## AuMg8 [I4/mmm]
r²SCAN results
Au 5d orbital occupancy per atom: 9.8
occupied Au 5d band center relative to the Fermi level: -5.07 eV

## BaTeF6 [Cm]
r²SCAN results
elastic shear modulus: 16 GPa
tensile modulus: 42 GPa

## BiInPb [Cm]
HSE06 results
N(E) within ~0.2 eV of E_F: 0.431 states/eV per atom

## As4GeSe7 [P-3m1]
HSE06 + SOC results
undoped Seebeck coefficient at 600 K: -220 μV K⁻¹
undoped Seebeck coefficient at 900 K: -141 μV K⁻¹

## germanium diselenide [Ibam], (010) face, terminated by Se over Ge, from the bulk band edges
r²SCAN+rVV10 results
surface electron affinity: 4.87 eV

## Cu2O2Pb [C2/c], (021) face
r²SCAN+rVV10 results
surface energy σ: 0.83 J/m^2

## bismuth sulfate [R-3c]
r²SCAN results
S quadrupolar coupling magnitude: 0.709 MHz
highest nuclear quadrupole resonance frequency of sulfur: 0.372 MHz

## AgGaSe4Zn2 [I-42m]
strained cells' levels (r²SCAN, without spin-orbit coupling) results
deformation potential constant E_1 for electrons: 6.0 eV

## germanium phosphide [R3m]
r²SCAN+rVV10 results
phonon contribution to the Helmholtz free energy (T = 50 K): 44 meV per atom
phonon contribution to the Helmholtz free energy (T = 100 K): 41 meV per atom
phonon contribution to the Helmholtz free energy (T = 200 K): 27 meV per atom
phonon contribution to the Helmholtz free energy (T = 298 K): 3 meV per atom
phonon contribution to the Helmholtz free energy (T = 600 K): -111 meV per atom
phonon contribution to the Helmholtz free energy (T = 1000 K): -320 meV per atom

## Li2Nb2S3Se [P3m1]
r²SCAN results
shortest Nb–S bond length: 2.51 Å
shortest Li–S bond length: 2.54 Å
shortest Nb–Se bond length: 2.60 Å

## Ba2FO3Ti [P4/nmm]
r²SCAN+U results
electron effective mass: 1.00 m_0

## Cl8CsRb2Zr [P2/m]
r²SCAN+rVV10 results
magnetization M: 0.00 μ_B/atom

## Fm-3m Al(111) on Fddd Ag2SeO4(001)
r²SCAN+rVV10 with HSE06 band edges results
remark: this method failed a lab check: a barrier's change between two metals on one substrate
n-type Schottky barrier height: 0.658 eV
p-type Schottky barrier height: 1.38 eV

## MoSBr [F-43m], temperature: 900, bands: hse06, carriers: electrons, doping: 19
phonons at Γ and the response to a field (r²SCAN) results
static relative permittivity supplied to AMSET: 8.2
effective polar optical phonon energy ħω_po: 22 meV

## CuGaAl4Se8 [P-4]
HSE06 results
computed smallest direct gap: 1.71 eV

## CaTiSb(PO4)3 [R3c]
r²SCAN results
electron effective mass in the ab plane: 23 m_0
m_e* along c: 18 m_0

## AlAuMnPd [F-43m]
r²SCAN results
heat of formation: -0.55 eV atom⁻¹

## LaAuSi [Pmmm]
PET-MAD-S 1.6 (machine-learned potential) results
bulk modulus K: 83 GPa

## gallium antimonate [P21/c]
r²SCAN results
hole mass 8° off [10−1]: 1.3 m_0
m_h* (∥ b): 1.6 m_0
hole mass 8° off [101]: 2.1 m_0

## O6Sb2Sr3 [P-1]
r²SCAN results
elastic shear modulus: 26 GPa
tensile modulus: 66 GPa

## MgNaO4Sb [I-4], 20 GPa
r²SCAN results
computed VBM–CBM gap: 2.49 eV

## CaO10P2Ti2 [Fdd2]
r²SCAN results
low-frequency dielectric constant: 22.4

## CTi2Zn2 [R-3m]
r²SCAN results
L*: 83
CIE a*: 0.00
CIELAB b*: 7
C*: 7

## Rb3Co(CN)6 [P21/c]
r²SCAN shifted to the HSE06 gap results
long-wavelength limit of the optical refractive index n_∞: 1.58
electronic contribution to the dielectric constant: 2.49
refractive index n (λ = 589 nm): 1.59
Δn (long-wavelength limit): 0.016
birefringence at 589 nm: 0.017
Abbe number: 53